Calculated properties

| Formula | Symmetry | Case | Theory | Remark | Result | measured |
|---|---|---|---|---|---|---|
| Sr3Si2B6O16 | P-1, #2 | at 600 K | r2SCAN meta-GGA | - | phononic part of the thermal conductivity for heat flow along the crystallographic a axis 3.1 W m-1 K-1; κL along b 1.8 W m-1 K-1; κph ∥ c 3.6 W m-1 K-1 | - |
| epsilon carbide (Fe3C) | - | (10-11)-oriented surface | r2SCAN meta-GGA | - | r2SCAN molecular adsorption energy of N2 -0.76 eV | - |
| MgAl2O4 spinel | Fd-3m, #227 | on the r2SCAN structure | AFQMC, under hydrostatic pressure | in a supercell of 14 atoms, carried to the infinite crystal by the RPA | bulk modulus 207 GPa | bulk modulus 197.9 GPa (spinel, 298 K, adiabatic) |
| YAu2InGa | P4/nmm | - | r2SCAN meta-GGA | - | Bader volume averaged over Y sites 17.2 Å^3; Bader volume averaged over Au sites 26.1 Å^3; Bader volume averaged over In sites 20.7 Å^3; Bader volume averaged over Ga sites 15.2 Å^3 | - |
| CaY2ScAs4 | P2/m, #10 | - | r2SCAN meta-GGA | - | L* value 61; a* coordinate in CIELAB color space 2; CIE 1976 b* coordinate 0.00; C* (CIELAB color) 2 | - |
| HfCo4Al | F-43m, #216 | - | r2SCAN meta-GGA | - | N(EF) including spin-orbit coupling 1.08 per eV per atom; cohesive energy with SOC 4.97 eV per atom | - |
| InGaSb2 | R3m, #160 | indium-site germanium (GeIn) (site 2 of 2), 1 in 8 | r2SCAN meta-GGA | - | energy of substitution 1.2 eV | - |
| BaAl2TiO6 | P4/mmm, #123 | - | DFT (PBEsol) | - | directional harmonic mean hole mass ⟨1/mh*⟩⁻¹ 1.736 m₀ | - |
| LiPtH | P4/mmm, #123 | - | r2SCAN meta-GGA | - | N(E) within ~0.2 eV of EF 0.138 states/eV per atom; polarization-averaged intraband plasma energy 6.365 eV; in-plane Drude plasma frequency 6.783 eV; Drude plasma frequency for light polarized along c 5.432 eV; ρ × λ (directional average) 13.61 10⁻¹⁶ Ω m²; ρλ perpendicular to the c-axis 12.76 10⁻¹⁶ Ω m² | - |
| CaSn3Se4 | Pm-3m, #221 | - | r2SCAN meta-GGA | - | isotropic shear modulus μ (Hill approximation) 29.40 GPa; E_Hill 74.61 GPa; maximum zone-centre vibrational frequency of the computational cell 177.3 cm-1; Hill-averaged Poisson ratio 0.269; speed of sound (longitudinal, polycrystalline) 4.127 km/s; transverse acoustic velocity vT in polycrystalline form 2.321 km/s | - |
| β-MgMoO4 | C2/m, #12 | - | PET-MAD (a learned potential that was trained on r²SCAN), at its own relaxed structure and not DFT's | - | formation enthalpy -2.5 eV per atom | formation enthalpy -329.9 kcal/mol, or -2.384 eV/atom (298 K) |
| Sc2Ga3AlN6 | Cmmm, #65 | - | SCAN | doubtful: it includes the strain energy of another functional's geometry | formation enthalpy -1.0 eV per atom | - |
| MgCd3S4 | P-43m, #215 | - | a thermal average over PBEsol's bands (fitted to HSE06's) | - | m*_cond (electrons, HSE06 bands) 0.217 m₀ | - |
| L12 Pd3Sn | Pm-3m | Li substituting for Pd, 1 in 24 | HSE06 hybrid DFT | - | computed E_LUMO − E_HOMO 0.000 eV | - |
| CsNaV2Cl8 | R-3, #148 | - | r²SCAN+U+rVV10 | - | computed bandgap 2.3 eV | - |
| YAuIn3 | I4mm, #107 | - | r2SCAN meta-GGA | - | interband ε2 at 3 eV 19; interband ε2 at 5 eV 3.8 | - |
| LaScO2S | P4mm, #99 | - | HSE06 hybrid DFT | - | electronic contribution to the dielectric constant 4.39; RI 2.10; double refraction 0.032; normal-incidence reflectance below the band gap 0.125; electronic polarizability αe 11.6 Å³ per formula unit | - |
| BaHf2O5 | C2/m, #12 | - | r2SCAN meta-GGA | - | energy above the convex hull 93 meV per atom; cohesive energy (E_coh) 7.24 eV per atom; ρ_calc 7.99 g/cm^3; ΔEf with SOC -3.614 eV per atom | - |
| SrCo2O3 | Cmmm | +2.25% shear strain between [001] and [010] | DFT (PBEsol) | doubtful | largest atomic spin magnetic moment 1.162 μB | - |
| Fe9Al2Pt | P-3m1, #164 | - | HISS | - | N(E) within ~0.4 eV of EF 0.342 states/eV per atom; spin polarization around the Fermi energy -28.48 %; largest atomic spin magnetic moment 3.258 μB | - |
| InSbS | C2/m, #12 | free-standing 2D crystal, 1 layer | PET-OMat-S+D3(BJ) (machine-learned potential) | - | energy of cleavage 0.4 J m-2 | - |
| CuIn3Sb2Te2 | P-4m2, #115 | neutral tellurium vacancy defect (VTe) | r²SCAN+rVV10 | - | change in net magnetic moment per vacancy 0.00 μB | - |
| PbZnSeTe | P3m1 | - | DFT (PBEsol) | - | electron effective mass 0.36 m₀ | - |
| K3Ca2HgF9 | P-3m1, #164 | - | r2SCAN meta-GGA | - | distance between the nearest calcium and fluorine atoms 2.20 angstrom; distance between the nearest mercury and fluorine atoms 2.27 angstrom; distance between the nearest potassium and fluorine atoms 2.98 angstrom | - |